Calculated properties

## LiPdGaF6 (space group P-31c)
DFT-r2SCAN results
magnetic moment: 0.00 μB per formula unit